First-principles data

r2SCAN+SOC run on Ta₅Al₃C (space group P3̄1m), substitutional In on the Al site (In(Al)), 1-in-18 replacement finished: electronic density of states near the Fermi level (within about 0.4 eV) = 0.366 states/eV per atom